Simulation summary

1. Al2InY6 [Immm]: r2SCAN meta-GGA theoretical band gap 0.0 eV
2. BaSrCrO4 [P21/m]: r2SCAN+U volume 17 Å³/atom
3. sinoite (N2OSi2): DFT (PBEsol) energy of formation -1.7 eV/atom; vs experiment: formation enthalpy = -925 kJ/mol (sinoite, 298.15 K)
4. Cr2Ir5Ru [I4/mmm]: PET-OMat-S (machine-learned potential) bulk modulus 294 GPa
5. In2Al5As5P2 [R3m]: PET-MAD-S 1.6 (machine-learned potential) lowest optical phonon at the zone centre (negative if imaginary) 31.75 cm⁻¹, mean lattice thermal conductivity at 300 K 24.91 W/(m K), lattice thermal conductivity across the c axis at 300 K 30.09 W/(m K), lattice thermal conductivity along the c axis at 300 K 14.53 W/(m K), mean lattice thermal conductivity at 300 K with a single isotope of each element 24.93 W/(m K)
6. chalcopyrite CuGaS2, substitutional Ge impurity at the S site, 1 of 16 replaced: r2SCAN+rVV10 (remark: doubtful: it includes the strain energy of another functional's geometry) substitution energy 2.9 eV
7. Fm-3m NaH(100) on P-3m1 BaMg2Bi2(0001), fit 2: r2SCAN+rVV10 with HSE06 band edges valence offset (film less substrate) -2.80 eV, conduction offset (film less substrate) 1.52 eV
8. Mg2AlB6 [Pbam]: HSE06 hybrid DFT theoretical band gap 0.0 eV
9. Na4CrIr3S8 [R-3m]: r2SCAN shifted to the HSE06 gap refractive index at 589 nm (across c) 3.30, refractive index at 589 nm (along c) 2.75
10. HoIrSi2 [Cmcm]: r2SCAN meta-GGA bulk modulus 145 GPa
11. Br6Cs2CuHg [I4/mmm]: r2SCAN+rVV10 shifted to the HSE06 gap theoretical onset above band gap 0.05 eV, onset of direct absorption at 10 per μm 1.70 eV, direct absorption at 589 nm 0.00 per μm, efficiency of an ideal solar cell 0.5 μm thick by direct absorption 24.6 %
12. Ca2MgIn8 [P4/mmm]: r2SCAN meta-GGA quadrupole coupling size (Mg) 1.02 MHz, highest NQR line (Mg) 0.305 MHz